Simulation summary

Sr4MnN4 (Pnma) by r2SCAN meta-GGA => net spin moment 0.00 Bohr magnetons per atom
RuO2/ZnTe (110) stack by r2SCAN with HSE06 band edges (remark: this method failed a lab check: a barrier's change between two contacts on one III–V crystal; this method failed a lab check: a barrier's change between two nitrides or other such compounds on Si or Ge) => Schottky barrier Φn 1.49 eV, Schottky barrier Φp 0.470 eV
FrMo2O6 (Fd-3m) by r2SCAN+U => Mo local moment 0.33 μ_B
ordered Sr0.2Ca0.8Te (I4/mmm), hole transport by HSE06+SOC => S (900 K, doping 1e+18 cm⁻³) 589 uV/K, S (900 K, doping 1e+19 cm⁻³) 392 uV/K, S (900 K, doping 1e+20 cm⁻³) 202 uV/K, S (900 K, doping 1e+21 cm⁻³) 69 uV/K
Sr3P4 (Fdd2) by HSE06 hybrid DFT => calculated Eg 1.56 eV
GaCrTe3 (Pnma) by r2SCAN+rVV10 => Ga 4s PDOS per atom integrated over occupied states 1.1, Ga 4s-band center vs. VBM (occupied states) -7.36 eV, Ga 4p PDOS per atom integrated over occupied states 1.9, Cr 3d PDOS per atom integrated over occupied states 4.8, Cr 3d-band center vs. VBM (occupied states) -2.28 eV, Te 5s PDOS per atom integrated over occupied states 1.7
Ca4MnO6 (R-3c) by r2SCAN meta-GGA => density ρ 3.85 g/cm³, energy above the lowest-energy combination of other phases 16 meV/atom, cohesive energy Ec 5.55 eV per atom
PtSi (Cmcm) by r2SCAN meta-GGA => a-axis resistivity at room temperature 24 μΩ cm, b-axis resistivity at room temperature 38 μΩ cm, electrical resistivity along the c axis at room temperature 22 μΩ cm [lab value: PtSi (Pnma): resistivity 30 μΩ cm; PtSi (phase not stated): resistivity 28 μΩ cm (single crystal, high-purity bulk)]